Computed values

| compound | space group | theory | lowest Γ-point phonon frequency excluding acoustic modes (imaginary reported as negative) [cm-1] |
|---|---|---|---|
| Zr2PdSb3 | P-4m2 | PET-MAD-S 1.6 (machine-learned potential) | 51.40 |